DFT results

r2SCAN predicts that Ba₃SrSeTe₃ in Amm2 has an average nearest-neighbor distance around Sr (CN = 6) of 3.384 angstrom.